Computed values

formula; symmetry; functional; result
Y2Ni5Ga4; Fmmm; r2SCAN; "mean net atomic charge of Y from Bader analysis 1.74 e; mean net atomic charge of Ni from Bader analysis -0.61 e; mean net atomic charge of Ga from Bader analysis -0.10 e"
In4Br7; R-3m; r2SCAN+rVV10; "mean net atomic charge of In from Bader analysis 1.03 e; mean net atomic charge of Br from Bader analysis -0.59 e"
Na2AuAs; Cmcm; r2SCAN; "mean net atomic charge of Na from Bader analysis 0.82 e; mean net atomic charge of Au from Bader analysis -0.61 e; mean net atomic charge of As from Bader analysis -1.04 e"
Mg3InN; Pm-3m; r2SCAN; "mean net atomic charge of Mg from Bader analysis 1.62 e; mean net atomic charge of In from Bader analysis -2.32 e; mean net atomic charge of N from Bader analysis -2.54 e"